First-principles data

[r²SCAN] Mn₂Ca₂O₂SeS in Cm: Néel temperature = 202 K, molecular-field ordering temperature = 631 K, ΘCW = -687 K, magnon band width = 65 meV, maximum spin wave speed c_max = 23 km s⁻¹
[GGA-PBEsol] CoFe₂Ge in F-43m, ε = +2% along [001], all other strain components zero (remark: doubtful): spin polarization around the Fermi energy = 10.45 %